DFT (r2SCAN) gives Rb3K4AgF8 in C2/m a Rb 4p PDOS per atom integrated over occupied states of 6.0, an occupied Rb 4p band center relative to the valence band maximum of -8.66 eV, a K 3p PDOS per atom integrated over occupied states of 6.0, an occupied K 3p band center relative to the valence band maximum of -11.25 eV, an Ag 4d PDOS per atom integrated over occupied states of 10 and an occupied Ag 4d band center relative to the valence band maximum of -0.89 eV.

DFT (r2SCAN) gives Rh3CuB2 in C2/m, #12 a real part of the dielectric function at 633 nm of -2.9 and an ε″(633 nm) of 22.

DFT (r2SCAN) gives the (01-11) surface of Li3DyAs2 in P-3m1 an E_surf of 0.68 J/m^2.

DFT (r2SCAN) gives Ag2HgGeO4 in Fmm2, #42 a pressure coefficient of the highest-frequency mode of 7.4 cm-1/GPa, a γi of the highest-frequency mode of 0.78, a lowest Grüneisen parameter among modes from 50 cm-1 upward of 0.11 and a K of 77 GPa.